Calculations on the (100) surface of YMn2O5 (Pbam) (ending in O over O and Y, from the bulk band edges) with HSE06 yield a conduction band minimum below the vacuum level of 3.40 eV.